First-principles data

Formula; Space group; Theory; Result
trigonal BiPd₂ZrS₆; P3̄m1; r²SCAN+rVV10; "cell volume V 215.1 Å³; number of atoms in the cell 10"
tetragonal SnSb; P4/mmm; LAK; "cell volume 187.5 Å³; number of atoms in the cell 6"
NiGe2; Fm-3m; HSE06; "unit cell volume 183.2 Å³; number of atoms in the cell 12"
orthorhombic RuCo₇; Amm2; SevenNet-l3i5 (machine-learned potential); "volume of the unit cell (16 atoms) 182.3 Å³; volume per atom 11.40 Å³"
tetragonal BaMoSb₂; I4/mmm; MACE-MPA-0 (machine-learned potential); "unit cell volume 464.9 Å³; number of formula units Z 4; volume per atom 29.05 Å³"
triclinic C₁₀H₈Br₂F₂Sb₂Pt; P1̄; HSE06+D3; volume of the unit cell (Z = 1) 351.3 Å³
tetragonal NiTh₃SiO₅; P4/nmm; r²SCAN; "unit-cell volume 302.8 Å³; number of atoms in the cell 20"
monoclinic Cd₄Te₂SSe; Cm; r²SCAN; "volume of the unit cell 497.4 Å³; number of formula units Z 2"
RbInSe; Cmcm; BEEF-vdW; volume of the conventional unit cell (Z = 4) 442.1 Å³
Hf3ZrW2N6; R3; SevenNet-0 (machine-learned potential); "unit cell volume (hexagonal axes) 404.0 Å³; number of atoms in the cell 36"
cubic Hf₆Co₁₆Si₇; Fm3̄m; r²SCAN; "volume of the unit cell (116 atoms) 1438 Å³; volume per atom 12.40 Å³"
rhombohedral Bi₂RuFeO₆; R3; SevenNet-l3i5 (machine-learned potential); "cell volume V (hexagonal axes) 383.3 Å³; number of atoms in the cell 30"